Formula  Symmetry  Method  E above hull [meV/atom]  E_coh [eV per atom]  N(EF) [per eV per atom]  Unenhanced Sommerfeld coefficient γ [mJ/(mol K²)]  Density ρ [g/cc]  ΔEf with SOC [eV per atom]
Sr2SnSbSe5  No. 36  r2SCAN+rVV10  69  3.83  0.17  3.69  5.28  -1.201